compound  system  theory  mean carrier speed at the Fermi energy [10⁵ m/s]  total energy per atom referenced to zero strain [meV per atom]  uniaxial stress σ (positive in tension) [GPa]
L12 SnNi3  -1.2% uniaxial strain along [001]  MS-B86bl  1.488  0.817  -1.663